With r2SCAN, we obtain for Ga4 In1 N2 P2 Sb1 (Cm, monoclinic) a shortest Sb nearest-neighbour distance of 2.581 angstrom and a maximum first-shell bond length around antimony of 2.608 angstrom.